Compound & Space group & Theory & ρλ along the worst axis [×10⁻¹⁶ Ω m²] \\
\hline
YRh2Sn & P63/mmc & r2SCAN & 23.0 \\